Calculated properties

We ran PBEsol on HSE06 bands with spin–orbit coupling on p-type conduction in beta-beryllium monoxide (remark: The power factor isn't converged with the carriers' mesh of wavevectors) and found that its 300 K effective mass for conductivity in the a direction is 1.4 mₑ and its conductivity effective mass along the c axis at 300 K is 2.9 mₑ.

When the In_Cu defect in 2H-copper indium oxide is calculated with r²SCAN with HSE06 band edges (remark: further charges may be stable), the spectral width of the emission at T = 300 K (e⁻ capture, initial q = +2) is 0.33 eV.

We ran r²SCAN+rVV10 on Rb₂SrZn₂S₄ (space group C2/m, no. 12) and found that its cell volume per atom is 25.9 A^3/atom.

When Au₂AgPdIn₂ (space group P4̄m2, no. 115) is calculated with PET-OMat-S (machine-learned potential), the frequency of the lowest Γ-point optical mode (negative values denote imaginary frequencies) is 52.51 cm-1.

When Fe₅Pb (space group P3̄m1, no. 164) (ferromagnetic configuration) is calculated with DFT-PBEsol, the net magnetization is 1.92 Bohr magnetons per atom.

We ran DFT-r2SCAN on the Ba₂OTe(001) surface (space group P4/nmm, no. 129) and found that its specific surface energy is 0.21 J m-2.

We ran r²SCAN+U on SrMnSi2O6 (space group C2/c) and found that its shear modulus G is 60.1 GPa, its tensile modulus is 154 GPa, its Poisson's coefficient ν is 0.28, its ρ is 4.04 g/cc, its K is 114 GPa and its universal elastic anisotropy (A_U) is 0.36.

When caesium hexafluorohafnate (Cs₂HfF₆) (space group P3̄m1, no. 164) is calculated with SCAN, the heat of formation is -3.72 eV per atom.